HSE06 gives Ti$_{6}$InSn [P-6m2] a lowest optical phonon at the zone centre (negative if imaginary) of 79.24 cm⁻¹. r²SCAN gives Sr3Pt3Sn [Cmcm] a resistivity times mean free path along worst axis of 47.2 ×10⁻¹⁶ Ω m².